DFT results

Crystal  Symmetry  Theory  Result
AlGeTe3  P-31m  HSE06 hybrid DFT  computed minimum direct energy gap 1.78 eV; computed band-gap energy (incl. SOC) 1.46 eV
C<sub>10</sub>H<sub>10</sub>Cl<sub>2</sub>N<sub>6</sub>O<sub>2</sub>Zn  P2<sub>1</sub>/m  r2SCAN+rVV10  computed minimum direct energy gap 2.80 eV